| compound | space group | theory | magnetic moment [μB/atom] |
|---|---|---|---|
| Ca2ThHfO6 | P21/c | r2SCAN | 0.00 |
| NaFeS2 | R-3m, #166 | r2SCAN | 0.00 |